First-principles data

When Zr4NbAl3 (I4/mcm) is calculated with r²SCAN, the E above hull is 19 meV per atom, the cohesive energy (E_coh) is 5.42 eV/atom, the Fermi-level density of states is 0.62 per eV per atom, the bare linear specific-heat coefficient γb is 11.76 mJ/(mol K²) and the density is 5.61 g/cm³.